tetragonal DyCr₄Al₈ in I4/mmm by r2SCAN -> partial DOS of Dy 5d states at E_F per eV and Dy atom 0.42, partial DOS of Cr 3d states at E_F per eV and Cr atom 0.41, partial DOS of Al 3p states at E_F per eV and Al atom 0.14
orthorhombic Rb₂PbBr₃Cl in Immm by r2SCAN+rVV10 -> theoretical min. direct gap 2.54 eV, theoretical E_g^SOC 1.72 eV
Ca3La4 in I4/mmm, (101) surface, 11.1 Å film by SOGGA -> N(E) within ~0.2 eV of E_F 1.555 states/eV per atom
hexagonal Nd₈CoGa₃ in P6₃mc by r2SCAN -> mean atomic volume 27.7 Å3/atom
Ba3Au2Sb2 in C2/m by r2SCAN+rVV10 -> main component V_zz of the EFG tensor at Sb 35.3 ×10²¹ V/m², electric field gradient asymmetry η at the antimony nucleus 0.56, magnitude of e²qQ/h at the Sb site 463 MHz, highest zero-field quadrupole resonance frequency of the Sb nuclei 132 MHz
CaLaCuGe in F-43m by r2SCAN -> minimum calcium–copper bond distance d_min 3.16 Å, minimum calcium–germanium bond distance d_min 3.16 Å, minimum lanthanum–copper bond distance d_min 3.16 Å
triclinic Bi₃SbO₇(110) surface in P1̄ by r2SCAN+rVV10 -> VBM depth below vacuum 4.93 eV
tetragonal HfNb₂Pd₉ in I4/mmm by r2SCAN -> absorptive part of the interband relative permittivity at 0.5 eV 16, absorptive part of the interband relative permittivity at 0.75 eV 14, absorptive part of the interband relative permittivity at 1 eV 19, absorptive part of the interband relative permittivity at 1.25 eV 24, absorptive part of the interband relative permittivity at 1.5 eV 25, absorptive part of the interband relative permittivity at 2 eV 26
tetragonal HfTa₅Mo₄ in P4/mmm by HSE12 -> N(E) within ~0.2 eV of E_F 0.688 states/eV per atom
hexagonal Ta₂InB in P6₃/mmc by r2SCAN -> mean Bader basin volume V_Bader of Ta 15.0 Å3, mean Bader basin volume V_Bader of In 22.9 Å3, mean Bader basin volume V_Bader of B 11.9 Å3
monoclinic CaMnInBr₅ in C2/c by r2SCAN+U+rVV10 -> enthalpy of formation -1.46 eV/atom
orthorhombic La₂Cu₂Au₃ in Cmcm by r2SCAN -> mean Bader basin volume V_Bader of La 21.7 Å3, mean Bader basin volume V_Bader of Cu 15.2 Å3, mean Bader basin volume V_Bader of Au 26.2 Å3